When tetragonal GdVO₄ in I4₁/amd is calculated with HSE, the computed least direct gap is 4.52 eV.